DFT results

Formula, Method, Remark, Energy above hull [meV/atom], Density [g/cm³]
matlockite-type PmOCl, r2SCAN, 4f levels left out, 0.0, 5.97